{"compound": "tetragonal CaPd5AlGa", "space_group": "I4mm", "method": "DFT-PBEsol", "volume of the conventional unit cell [Å³]": 247.4, "number of atoms in the cell": 16, "volume per atom [Å³]": 15.46}
{"compound": "monoclinic Y2CoVN4", "space_group": "P2_1/c", "method": "DFT-r2SCAN", "volume of the conventional unit cell [Å³]": 386.9, "number of atoms in the cell": 32}
{"compound": "orthorhombic Cs3Br2Cl", "space_group": "Immm", "method": "r²SCAN+rVV10", "unit-cell volume (12 atoms) [Å³]": 542.3}
{"compound": "orthorhombic RbPO3", "space_group": "Cmc2_1", "method": "DFT-HSE06", "conventional cell volume [Å³]": 366.6, "number of formula units Z": 4}
{"compound": "tetragonal Ag2ZnGeTe4", "space_group": "I-4", "method": "BEEF-vdW", "volume of the conventional unit cell (16 atoms) [Å³]": 518.4}
{"compound": "Cd2HfZrO6", "space_group": "P4/mmm", "method": "DFT-PBEsol", "unit-cell volume [Å³]": 135.2, "number of atoms in the cell": 10}
{"compound": "In5Zr5Nb4N6", "space_group": "P3m1", "method": "DFT-r2SCAN", "volume of the conventional unit cell (20 atoms) [Å³]": 314.4, "volume per atom [Å³]": 15.72}
{"compound": "tetragonal SmPt2Zn2", "space_group": "P4/mmm", "method": "DFT-r2SCAN", "cell volume V [Å³]": 95.84, "number of atoms in the cell": 5}
{"compound": "beta-Li3Sb", "method": "DFT-PBE", "cell volume [Å³]": 282.3, "number of atoms in the cell": 16}
{"compound": "cubic Ba2SnTiO6", "space_group": "Fm-3m", "method": "SevenNet-0+D3(BJ) (machine-learned potential)", "unit cell volume [Å³]": 544.6, "number of atoms in the cell": 40, "volume per atom [Å³]": 13.61}
{"compound": "ZrTaCSn", "space_group": "P3m1", "method": "DFT-PBEsol", "cell volume V [Å³]": 261.6, "number of formula units Z": 4}
{"compound": "Hf2TlC MAX phase", "method": "DFT-r2SCAN", "volume of the conventional unit cell (8 atoms) [Å³]": 141.8}
{"compound": "tetragonal IrPdNi2Si2", "space_group": "P4mm", "method": "SevenNet-l3i5 (machine-learned potential)", "unit-cell volume (Z = 1) [Å³]": 76.19}
{"compound": "CuMn2O4", "space_group": "Imma", "method": "r²SCAN+U", "cell volume V (28 atoms) [Å³]": 294.0}
{"compound": "DyBi", "space_group": "Fm-3m", "method": "r²SCAN+rVV10", "volume of the conventional unit cell (8 atoms) [Å³]": 246.6}
{"compound": "Nb2NiSe6", "space_group": "P-3m1", "method": "r²SCAN+rVV10", "volume of the unit cell (Z = 1) [Å³]": 188.8, "volume per atom [Å³]": 20.98}
{"compound": "monoclinic SrHI3O9", "space_group": "P2_1/c", "method": "DFT-HSE06", "volume of the conventional unit cell (Z = 4) [Å³]": 866.3}
{"compound": "hexagonal Ti2InN", "space_group": "P6_3/mmc", "method": "AM05", "volume of the conventional unit cell [Å³]": 112.9, "number of formula units Z": 2}
{"compound": "orthorhombic Zr2FeRh", "space_group": "Cmmm", "method": "DFT-r2SCAN", "cell volume [Å³]": 273.3, "number of formula units Z": 4, "volume per atom [Å³]": 17.08}
{"compound": "BaNi2Cl6", "space_group": "P-1", "method": "r²SCAN+U", "unit cell volume (72 atoms) [Å³]": 1997}
{"compound": "CsAgO2", "space_group": "Cmcm", "method": "DFT-r2SCAN", "unit cell volume [Å³]": 386.7, "number of formula units Z": 4}
{"compound": "monoclinic Li2ZrO3", "space_group": "C2/c", "method": "MS2", "unit cell volume (24 atoms) [Å³]": 240.5, "volume per atom [Å³]": 10.02}
{"compound": "hexagonal BaGa(BO3)F2", "space_group": "P6_3/m", "method": "DFT-r2SCAN", "unit-cell volume [Å³]": 198.7, "number of formula units Z": 2}
{"compound": "cubic YSc3Al4", "space_group": "Im-3m", "method": "SevenNet-0 (machine-learned potential)", "volume of the conventional unit cell (16 atoms) [Å³]": 326.3}